Computed values

C2/m Pt3Si(10-1) on Pnma MoO3(100) | r2SCAN+rVV10 (remark: this method failed a lab check: work of separation) | work of separation (WoS): 0.91 J/m²
Mg2Rh4SnGe in P4/mmm, neutral O interstitial, 32-atom cell | HISS | density of electronic states g(E) within roughly 0.4 eV on either side of the Fermi level: 0.229 states/eV per atom
Sc2RhZn in P4/mmm | r2SCAN | shear modulus of elasticity: 45.6 GPa | Young's modulus (Y): 120 GPa | transverse contraction ratio: 0.31 | ρ: 6.12 g/cm3 | modulus of hydrostatic compression: 107 GPa | universal anisotropy: 0.65
P-3m1 Nd2O2Se(0001)/P-6m2 InSe(0001) | r2SCAN+rVV10 with HSE06 band edges (remark: 4f levels left out) | barrier height for holes going from Nd2O2Se to InSe: 1.02 eV | barrier height for electrons going from InSe to Nd2O2Se: 2.90 eV